Within r2SCAN, intermetallic Mg3AuBi (space group P21/m) is found to have a unit-cell volume of 233.5 Å³ and a number of atoms in the cell of 10.
PbMgBr4 (space group P2/c) was studied in r2SCAN+rVV10, where its unit-cell volume (12 atoms) equals 355.9 Å³.
Sr2PNbTe6 (space group P-3m1) was studied in MACE-MPA-0 (machine-learned potential), where its unit-cell volume equals 320.9 Å³ and its number of atoms in the cell equals 10.
ScRu2Si (scandium ruthenium silicide) (space group Fm-3m) was studied in r2SCAN, where its unit-cell volume equals 225.0 Å³ and its number of formula units Z equals 4.
Within r2SCAN, RbBeSb (rubidium beryllium antimonide) (space group P63/mmc) is found to have a unit-cell volume (Z = 2) of 179.0 Å³.
Within MACE-MPA-0 (machine-learned potential), HfSi3C2Ge2 (space group P3m1) is found to have a unit-cell volume (Z = 1) of 120.6 Å³ and a volume per atom of 15.08 Å³.
Within LDA, Be2Zn3Se5 (space group R3m) is found to have a unit-cell volume (hexagonal axes, Z = 3) of 589.5 Å³.
Within r2SCAN, Rb2OsF6 (space group P-3m1) is found to have a unit-cell volume of 147.2 Å³, a number of atoms in the cell of 9 and a volume per atom of 16.35 Å³.
In3AgGa4S8 (indium silver gallium sulfide) (space group P4/m) was studied in r2SCAN, where its unit-cell volume equals 361.3 Å³, its number of atoms in the cell equals 16 and its volume per atom equals 22.58 Å³.
InAlAsBi (space group Pmm2) was studied in BLYP+D3(BJ), where its unit-cell volume equals 120.8 Å³ and its number of formula units Z equals 1.
LaF2Cl (space group R-3m) was studied in r2SCAN+D3(BJ), where its unit-cell volume (hexagonal axes) equals 450.8 Å³ and its number of formula units Z equals 6.
NdAlBi2 (space group P-1) was studied in r2SCAN+rVV10, where its unit-cell volume equals 897.6 Å³, its number of formula units Z equals 8 and its volume per atom equals 28.05 Å³.
Within r2SCAN+U, FrCoVF6 (francium cobalt vanadium fluoride) (space group C2/m) is found to have a unit-cell volume of 578.5 Å³ and a number of atoms in the cell of 36.
intermetallic Cu3HgZn (space group C2/c) was studied in PET-OMat-S (machine-learned potential), where its unit-cell volume equals 286.6 Å³ and its number of formula units Z equals 4.
Within PET-OMat-S (machine-learned potential), intermetallic SrCa2Cu9 (space group R-3m) is found to have a unit-cell volume (hexagonal axes) of 602.4 Å³, a number of atoms in the cell of 36 and a volume per atom of 16.73 Å³.
Within PBE+D3, KYbSiS4 (space group P21) is found to have a unit-cell volume (14 atoms) of 330.7 Å³.
Within PBEsol, Na2NbVO6 (sodium niobium vanadium oxide) (space group R3) is found to have a unit-cell volume (hexagonal axes, 30 atoms) of 361.8 Å³ and a volume per atom of 12.06 Å³.
Cs2BaMg2S4 (cesium barium magnesium sulfide) (space group C2/m) was studied in LDA, where its unit-cell volume equals 526.0 Å³ and its number of formula units Z equals 2.
intermetallic AgCuIn (space group P3m1) was studied in PBE, where its unit-cell volume equals 52.95 Å³, its number of formula units Z equals 1 and its volume per atom equals 17.65 Å³.
Within r2SCAN, CaAuAs (calcium gold arsenide) (space group P-62m) is found to have a unit-cell volume (9 atoms) of 190.1 Å³ and a volume per atom of 21.12 Å³.
CuZn2AlS4 (copper zinc aluminum sulfide) (space group I-42m) was studied in r2SCAN+D3(BJ), where its unit-cell volume equals 298.7 Å³, its number of atoms in the cell equals 16 and its volume per atom equals 18.67 Å³.
K3NbO8 (potassium niobium oxide) (space group I-42m) was studied in r2SCAN, where its unit-cell volume equals 360.0 Å³ and its number of atoms in the cell equals 24.
Within r2SCAN, NaYPd6B (sodium yttrium palladium boride) (space group F-43m) is found to have a unit-cell volume of 558.4 Å³, a number of formula units Z of 4 and a volume per atom of 15.51 Å³.
TiWPtCu (space group Pmmm) was studied in PBEsol, where its unit-cell volume (4 atoms) equals 56.85 Å³ and its volume per atom equals 14.21 Å³.